r²SCAN gives Li16 N8 Nb2 O1 in R-3, No. 148 a mean Li on-site force constant of 82 N/m, a mean Nb on-site force constant of 637 N/m, a mean O on-site force constant of 136 N/m and a mean N on-site force constant of 213 N/m.
r2SCAN+rVV10 predicts that O6 Sn3 W1 in C2/c, No. 15 has a mean Sn on-site force constant of 148 N/m, a mean W on-site force constant of 733 N/m and a mean O on-site force constant of 208 N/m.
r2SCAN+U predicts that SmCrO₄ (samarium chromate(V)) in I4₁22, No. 98 has a mean Sm on-site force constant of 206 N/m, a mean Cr on-site force constant of 729 N/m and a mean O on-site force constant of 226 N/m.
r2SCAN+rVV10 gives ordered HgTe₀.₂₅S₀.₇₅ in Pmn2₁, No. 31 a mean Hg on-site force constant of 65 N/m, a mean Te on-site force constant of 110 N/m and a mean S on-site force constant of 108 N/m.
r²SCAN predicts that SrHfGeO5 in C2/c has a mean Sr on-site force constant of 118 N/m, a mean Hf on-site force constant of 382 N/m, a mean Ge on-site force constant of 572 N/m and a mean O on-site force constant of 234 N/m.
r²SCAN gives Ge1 Pt1 Zr1 in F-43m, No. 216 a mean Zr on-site force constant of 223 N/m, a mean Pt on-site force constant of 194 N/m and a mean Ge on-site force constant of 134 N/m.
r²SCAN gives Ca4ZnO5 in I4 a mean Ca on-site force constant of 160 N/m, a mean Zn on-site force constant of 84 N/m and a mean O on-site force constant of 127 N/m.
r2SCAN+U predicts that Mg5 O6 V1 in C2/m, No. 12 has a mean Mg on-site force constant of 185 N/m, a mean V on-site force constant of 282 N/m and a mean O on-site force constant of 197 N/m.